{"compound": "As2 Pd4 Y1", "space_group": "P4_2/mnm, No. 136", "method": "r²SCAN", "energy above hull [meV/atom]": 9, "cohesive energy [eV/atom]": 4.52, "states at Fermi level [per eV per atom]": 0.46, "unenhanced Sommerfeld coefficient [mJ/(mol K²)]": 7.63, "density [g/cm³]": 9.21}
{"compound": "Ir1 Mg1 Rh1 V1", "space_group": "P4mm, No. 99", "method": "r²SCAN", "energy above hull [meV/atom]": 35, "cohesive energy [eV/atom]": 5.26, "states at Fermi level [per eV per atom]": 0.60, "unenhanced Sommerfeld coefficient [mJ/(mol K²)]": 5.60, "density [g/cm³]": 10.74, "formation energy with spin-orbit coupling [eV/atom]": -0.519}
{"compound": "Fe3Si2O8", "space_group": "P21/c", "method": "r2SCAN+U", "isochoric heat capacity (50 K) [J/(mol K)]": 21, "isochoric heat capacity (100 K) [J/(mol K)]": 78, "isochoric heat capacity (200 K) [J/(mol K)]": 169, "isochoric heat capacity (298 K) [J/(mol K)]": 222, "isochoric heat capacity (600 K) [J/(mol K)]": 289, "isochoric heat capacity (1000 K) [J/(mol K)]": 309}
{"compound": "Ti2PdSi2", "space_group": "P4/mbm", "method": "r²SCAN", "energy above hull [meV/atom]": 33, "cohesive energy [eV/atom]": 5.37, "states at Fermi level [per eV per atom]": 0.49, "unenhanced Sommerfeld coefficient [mJ/(mol K²)]": 5.75, "density [g/cm³]": 5.83}
{"compound": "Ba1 F5 Ti1", "space_group": "C2/c, No. 15", "method": "r2SCAN+U", "vibrational entropy (50 K) [J/(mol K)]": 28.7, "vibrational entropy (100 K) [J/(mol K)]": 74.2, "vibrational entropy (200 K) [J/(mol K)]": 151.9, "vibrational entropy (298 K) [J/(mol K)]": 209.3, "vibrational entropy (600 K) [J/(mol K)]": 322.0, "vibrational entropy (1000 K) [J/(mol K)]": 409.5}
{"compound": "Mg5 Ni1 Pt4", "space_group": "P4/mmm, No. 123", "method": "r²SCAN", "energy above hull [meV/atom]": 33, "cohesive energy [eV/atom]": 4.34, "states at Fermi level [per eV per atom]": 0.22, "unenhanced Sommerfeld coefficient [mJ/(mol K²)]": 5.2, "density [g/cm³]": 10.56, "formation energy with spin-orbit coupling [eV/atom]": -0.713}
{"compound": "rock-salt lanthanum monosulphide", "space_group": "Fm-3m, No. 225", "expt.": "Sommerfeld coefficient = 3.28 mJ/(mol K²)", "method": "r²SCAN", "superconducting gap [meV]": 0.051, "London penetration depth [nm]": 40, "coherence length [nm]": 2100, "Sommerfeld coefficient with phonon enhancement [mJ/(K² mol of formula units)]": 4.1, "states of both spins at Fermi level [per eV per atom]": 0.61, "plasma energy [eV]": 5.8}
{"compound": "LaZrB4", "space_group": "P6/mmm", "method": "r²SCAN", "entropy at 298.15 K [J/(mol K)]": 94.98}
{"compound": "C1 Mo1 S1 (010) surface", "space_group": "Cmc2_1, No. 36", "system": "10.1 Å thick", "method": "PBEsol+DMFT", "electronic heat capacity coefficient γ [mJ/(mol K²)]": 2.442}
{"compound": "Al3GaN4", "space_group": "P-43m", "method": "GGA-PBEsol", "mean linear thermal expansion coefficient at 300 K [10⁻⁶/K]": 3.241, "mean Grüneisen parameter at 300 K": 0.784, "heat capacity at constant pressure at 300 K [J/(mol K)]": 127.36, "entropy at 298.15 K [J/(mol K)]": 94.72}
{"compound": "Co3 Pt1 S4 Se4", "space_group": "C2/m, No. 12", "system": "with the lattice vectors of Co3NiSe4S4", "method": "PBEsol+DMFT", "electronic heat capacity coefficient γ [mJ/(mol K²)]": 18.47}
{"compound": "Ca4 N4 Ti1", "space_group": "P-1, No. 2", "method": "r²SCAN", "isochoric heat capacity (50 K) [J/(mol K)]": 20.7, "isochoric heat capacity (100 K) [J/(mol K)]": 73.8, "isochoric heat capacity (200 K) [J/(mol K)]": 146.7, "isochoric heat capacity (298 K) [J/(mol K)]": 180.0, "isochoric heat capacity (600 K) [J/(mol K)]": 211.5, "isochoric heat capacity (1000 K) [J/(mol K)]": 219.6}
{"compound": "NbCu4", "space_group": "R-3m", "method": "PBEsol+DMFT", "electronic heat capacity coefficient γ [mJ/(mol K²)]": 5.270}
{"compound": "H2V2O5", "space_group": "C2/m", "system": "+2.4% biaxial strain in the (001) plane, other dimensions held", "method": "PBEsol+DMFT", "electronic heat capacity coefficient γ [mJ/(mol K²)]": 95.94}
{"compound": "Ag1 Ni1 Sr3", "space_group": "C2/m, No. 12", "method": "r²SCAN", "energy above hull [meV/atom]": 48, "cohesive energy [eV/atom]": 2.67, "states at Fermi level [per eV per atom]": 0.73, "unenhanced Sommerfeld coefficient [mJ/(mol K²)]": 8.55, "density [g/cm³]": 4.00}
{"compound": "Ca4 Co1 O6", "space_group": "R-3c, No. 167", "method": "r2SCAN+U", "isochoric heat capacity (50 K) [J/(mol K)]": 20, "isochoric heat capacity (100 K) [J/(mol K)]": 81, "isochoric heat capacity (200 K) [J/(mol K)]": 175, "isochoric heat capacity (298 K) [J/(mol K)]": 219, "isochoric heat capacity (600 K) [J/(mol K)]": 258, "isochoric heat capacity (1000 K) [J/(mol K)]": 268}
{"compound": "Ba2NiFe10Sn2O22", "space_group": "P-3m1", "method": "r2SCAN+U", "isochoric heat capacity (50 K) [J/(mol K)]": 92, "isochoric heat capacity (100 K) [J/(mol K)]": 281, "isochoric heat capacity (200 K) [J/(mol K)]": 566, "isochoric heat capacity (298 K) [J/(mol K)]": 714, "isochoric heat capacity (600 K) [J/(mol K)]": 858, "isochoric heat capacity (1000 K) [J/(mol K)]": 899}
{"compound": "Al2 Co1 Cu1 Ru2", "space_group": "P4/mmm, No. 123", "method": "PBEsol+DMFT", "electronic heat capacity coefficient γ [mJ/(mol K²)]": 19.374}
{"compound": "Fe2 O1 Y1", "space_group": "Imma, No. 74", "system": "-1% uniaxial strain parallel to [010]", "method": "PBEsol+DMFT", "remark": "doubtful: the result may have an error that comes from the set-up or the analysis", "electronic heat capacity coefficient γ [mJ/(mol K²)]": 23.120}
{"compound": "Ag1 Au4 Ca2 Ga3", "space_group": "P-4m2, No. 115", "method": "r²SCAN", "energy above hull [meV/atom]": 39, "cohesive energy [eV/atom]": 3.46, "states at Fermi level [per eV per atom]": 0.39, "unenhanced Sommerfeld coefficient [mJ/(mol K²)]": 9.3, "density [g/cm³]": 9.52, "formation energy with spin-orbit coupling [eV/atom]": -0.551}
{"compound": "chalcopyrite zinc silicon diphosphide (ZnSiP2)", "method": "a learned potential, quasi-harmonic to first order, at constant pressure, without any electrons' part, on a structure that the potential relaxed and DFT didn't", "heat capacity at constant pressure at 300 K by a learned potential [J/(mol K)]": 83.2}
{"compound": "ZnIn8", "space_group": "I4/mmm", "method": "r²SCAN", "cohesive energy [eV/atom]": 2.23, "states at Fermi level [per eV per atom]": 0.47, "unenhanced Sommerfeld coefficient [mJ/(mol K²)]": 9.90, "density [g/cm³]": 7.10}
{"compound": "Au1 Ba2 Cu1 Sb2", "space_group": "P-6m2, No. 187", "method": "r2SCAN+rVV10", "energy above hull [meV/atom]": 11, "cohesive energy [eV/atom]": 3.94, "states at Fermi level [per eV per atom]": 0.05, "unenhanced Sommerfeld coefficient [mJ/(mol K²)]": 0.66, "density [g/cm³]": 7.23, "formation energy with spin-orbit coupling [eV/atom]": -0.941}
{"compound": "Al2 Cu2 Se3 Te1", "space_group": "C2, No. 5", "method": "r2SCAN, harmonic", "vibrational entropy at 298 K by r2SCAN [J/(mol K)]": 275.2, "highest phonon at Γ without the LO shift by r2SCAN [cm⁻¹]": 359, "most imaginary phonon (negative, or 0 if there is none) by r2SCAN [cm⁻¹]": 0, "lowest optical phonon at Γ (negative if imaginary) by r2SCAN [cm⁻¹]": 63, "mean phonon frequency by r2SCAN [cm⁻¹]": 178, "zero-point energy by r2SCAN [meV per atom]": 33.2}